DFT results

| compound | space group | case | functional | remark | result |
|---|---|---|---|---|---|
| monoclinic RbAm2Cl8 | C2/m, monoclinic | - | r2SCAN+rVV10 | - | sizes of spin moments (with spin-orbit coupling, Am) 5.33 μB; net spin moment (with spin-orbit coupling) 10.67 μB per formula unit |
| rhombohedral V4Mo3 | R-3, rhombohedral | - | DFT (r2SCAN) | - | volume 14.2 Å³/atom |
| AuIn2Pd2Sb | R-3m | - | PET-OMAD-S (machine-learned potential) | - | bulk modulus 103 GPa |
| tetragonal BaSrAg2Te2F2 | P4mm, tetragonal | self-localized hole | DFT (r2SCAN) | no self-trapped carrier was found | trapping energy 0.00 eV |
| monoclinic CoIr2PdGe4 | Pm, monoclinic | - | DFT (r2SCAN) | - | density of states within about 0.4 eV of the Fermi level 0.362 states/eV per atom |
| C10H22Br2N2 | C2/c | - | r2SCAN+rVV10 | - | elastic constant (C44) 5.9 GPa; elastic constant (C55) 6.8 GPa; elastic constant (C66) 2.9 GPa; elastic constant (C15) -2.5 GPa; elastic constant (C25) 1.2 GPa; elastic constant (C35) -1.8 GPa |
| trigonal BaIrTeO6 | P312, trigonal | - | DFT (r2SCAN) | - | field gradient Vzz (Ba) -14.3 ×10²¹ V/m²; field gradient's asymmetry (Ba) 0.06; quadrupole coupling size (Ba) 81.4 MHz; highest NQR line (Ba) 40.7 MHz; field gradient Vzz (Te) 8.04 ×10²¹ V/m²; field gradient's asymmetry (Te) 0.29 |
| K2CaMnV2O8 | P-3m1 | - | PET-OMat-S (machine-learned potential) | - | shear modulus (Hill average) 24.80 GPa; Young's modulus (Hill average) 65.92 GPa; elastic constant C11 118.0 GPa; elastic constant C12 40.83 GPa; elastic constant C13 26.59 GPa; elastic constant C33 156.6 GPa |
| cubic Ag3SO4F | P-43m, cubic | -2% uniaxial deformation along [110] | SevenNet-l3i5 (machine-learned potential) | - | volume 14.6 Å³/atom |
| MgTe | F-43m | -0.8% biaxial strain in the (001) plane | DFT (r2SCAN) | - | lowest optical phonon at the zone centre (negative if imaginary) 240.1 cm⁻¹; mean lattice thermal conductivity at 300 K 17.82 W/(m K); lattice thermal conductivity across the c axis at 300 K 17.37 W/(m K); lattice thermal conductivity along the c axis at 300 K 18.72 W/(m K); mean lattice thermal conductivity at 300 K with a single isotope of each element 18.84 W/(m K) |
| orthorhombic ScCo2Si4 | Pnma, orthorhombic | - | DFT (r2SCAN) | - | interband ε2 (0.5 eV) 34; interband ε2 (0.75 eV) 24; interband ε2 (1 eV) 17; interband ε2 (1.25 eV) 14; interband ε2 (1.5 eV) 16; interband ε2 (2 eV) 20 |
| NbAl3 on Si(001) | - | - | DFT (r2SCAN) | - | interface energy 1.32 J/m² |
| monoclinic Ca2TiVO6 | C2/m, monoclinic | - | r2SCAN+U shifted to the HSE06 gap | - | calculated onset above band gap 0.24 eV; onset of direct absorption at 10 per μm 3.93 eV; direct absorption at 589 nm 0.00 per μm; efficiency of an ideal solar cell 0.5 μm thick by direct absorption 10.3 % |
| rhombohedral Sc6WO12 | R-3, rhombohedral | at 4.5 GPa | hybrid DFT (HSE06) | - | calculated band gap 4.21 eV |
| half-Heusler YPdSb | F-43m | - | the relaxation of a second structure type (r2SCAN+rVV10) | - | calculated change of the functional's gap to the PbFCl-type form -0.28 eV; change of volume to the PbFCl-type form -4.2 % |
| trigonal CeZrSbO6 | P312, trigonal | - | hybrid DFT (HSE06) | doubtful: it includes the strain energy of another functional's geometry | formation energy -2.90 eV/atom |